Simulation summary

Q: What does r²SCAN give for Cs₂Rb₂KNaAs₂ (#156)?
A: The unit-cell volume is 323.9 Å³ and the number of atoms in the cell is 8.

Task: estimate the PET-MAD-S 1.6 (machine-learned potential) result for CaPb₂Te₃ (#71).
Answer: volume of the conventional unit cell 410.6 Å³, number of formula units Z 2 and volume per atom 34.22 Å³

Q: What does PBEsol give for Zr₂MnRh (#65)?
A: The cell volume (Z = 4) is 262.0 Å³.

Q: What does r²SCAN give for Si₂CGe (#12) (remark: doubtful: a label or description may not fit the structure that was computed)?
A: The unit cell volume (Z = 2) is 130.3 Å³.

Q: What does PET-OMat-S (machine-learned potential) give for InAlN₂ (#33)?
A: The cell volume is 208.8 Å³, the number of formula units Z is 4 and the volume per atom is 13.05 Å³.

Q: What does PET-OMat-S (machine-learned potential) give for T′-La₂PdO₄ (#139)?
A: The volume of the unit cell is 211.5 Å³, the number of formula units Z is 2 and the volume per atom is 15.11 Å³.

Task: estimate the PBEsol result for monteponite (cadmium monoxide).
Answer: cell volume V 104.3 Å³ and number of atoms in the cell 8

Q: What does r²SCAN give for copper(II) tantalate (CuTa₂O₆) (#44)?
A: The cell volume (Z = 2) is 217.1 Å³.

Q: What does LDA give for Mg₃ZnSe₄ (#121)?
A: The volume of the conventional unit cell is 391.4 Å³ and the number of formula units Z is 2.

Q: What does PET-OMAD-S (machine-learned potential) give for Ta₂NbP₃ (#38)?
A: The conventional cell volume is 185.7 Å³ and the number of formula units Z is 2.

Q: What does PBEsol give for Sc2InY2N5 (Immm)?
A: The unit cell volume (Z = 2) is 255.4 Å³.

Q: What does SCAN+rVV10 give for Ru4Al3Sn (Pmmm)?
A: The cell volume V (8 atoms) is 110.6 Å³.

Task: estimate the PBEsol result for RaS₂ (#15).
Answer: unit cell volume 365.8 Å³, number of formula units Z 4 and volume per atom 30.48 Å³

Task: estimate the PBE result for L12 Pt₃Zn (#221).
Answer: conventional cell volume (4 atoms) 60.61 Å³

Q: What does r2SCAN+rVV10 give for In₂Te (#164)?
A: The cell volume V is 90.42 Å³ and the number of formula units Z is 1.

Q: What does PBE give for CdS (P63/mmc)?
A: The cell volume (4 atoms) is 84.32 Å³ and the volume per atom is 21.08 Å³.